## a-Ge24Te26Se50 (at.%)
r2SCAN+rVV10 results
remark: a learned potential made the glass
harmonic specific heat at 500 K: 0.272 J/(g K)
harmonic specific heat at 600 K: 0.273 J/(g K)

## amorphous Sb23Te67Se10
r2SCAN+rVV10 results
remark: a learned potential made the glass
harmonic specific heat at 100 K: 0.174 J/(g K)
harmonic specific heat at 150 K: 0.190 J/(g K)
harmonic specific heat at 200 K: 0.196 J/(g K)
harmonic specific heat at 250 K: 0.199 J/(g K)
harmonic specific heat at 300 K: 0.201 J/(g K)
harmonic specific heat at 400 K: 0.203 J/(g K)